At the r2SCAN meta-GGA level, Ir9 Ti1 W2 in P4/mmm, No. 123 shows a ħω_p (intraband, unscreened) of 5.14 eV, a smallest eigenvalue of the unscreened plasma frequency tensor of 4.69 eV, a total solar absorptance of an opaque surface of 37 %, a visible transmittance T$_{vis}$ at a film thickness of 10 nm of 8 %, a hyperbolic bandwidth of 0.00 eV and a ⟨ε$_2$^inter⟩ (800–2500 nm) of 36.